Computed values

[r²SCAN and r²SCAN+rVV10] Ba₂ZnS₃ in Pnma, orthorhombic: largest ωLO among the polar modes = 328 cm^-1
[DFT (r2SCAN)] monoclinic ZnSiO₃ pyroxene: largest ωLO among the polar modes = 1125 cm^-1
[DFT (r2SCAN)] BaLa₂F₈ in C2/m, monoclinic: largest ωLO among the polar modes = 462 cm^-1
[r²SCAN+rVV10 and HSE06] RuOCl2 in Immm: largest ωLO among the polar modes = 964 cm^-1
[r²SCAN and r²SCAN+rVV10] r-BN in R3m: largest ωLO among the polar modes = 1622 cm^-1 [observed: BN (zincblende, F-43m): zone-centre LO phonon 1304 cm⁻¹]
[PBEsol+U] TaVO₄ in I4₁md, tetragonal: largest ωLO among the polar modes = 758 cm^-1
[DFT (r2SCAN)] RhAsP in P21/c: largest ωLO among the polar modes = 434 cm^-1
[DFT (r2SCAN)] La₂ScSbO₇ in Imma, orthorhombic: largest ωLO among the polar modes = 696 cm^-1
[r²SCAN+U and HSE06] Cr(SO4)F in P-1: largest ωLO among the polar modes = 1261 cm^-1
[DFT (r2SCAN)] CeHf₇O₁₆ in P1̄, triclinic: largest ωLO among the polar modes = 780 cm^-1
[DFT (r2SCAN)] K₂Zr(IO₃)₆ in R3̄, rhombohedral: largest ωLO among the polar modes = 830 cm^-1
[DFT (r2SCAN)] YZnSbO in P4/nmm, tetragonal: largest ωLO among the polar modes = 521 cm^-1
[DFT (r2SCAN)] PrB₂O₄Cl in P1̄, triclinic: largest ωLO among the polar modes = 1574 cm^-1
[DFT (r2SCAN)] LiYSe₂ in R3̄m, rhombohedral: largest ωLO among the polar modes = 313 cm^-1
[DFT (r2SCAN)] Cu₂CdGeSeS₃ in Cm, monoclinic: largest ωLO among the polar modes = 377 cm^-1
[r²SCAN+U and HSE06] SrCrVO5 in C2/c: largest ωLO among the polar modes = 914 cm^-1